Formula	Symmetry	Method	Result
In2Ag3Au3	No. 187	PET-OMat-S (machine-learned potential)	unit cell volume (Z = 1) 151.2 Å³
Fe4UP12	No. 204	DFT (r2SCAN)	unit cell volume (Z = 2) 464.8 Å³; volume per atom 13.67 Å³